CdSnAsP (I2_12_12_1, No. 24) | G0W0@r²SCAN | fast impact-ionisation onset E_onset (electrons, G0W0): 5.1 eV | theoretical E_g (G0W0, as used in the ionization rates): 0.66 eV | onset energy of fast impact ionization for holes (G0W0): 3.7 eV | one-shot GW lifetime of electrons 15 eV above the bottom of the conduction band: 0.50 fs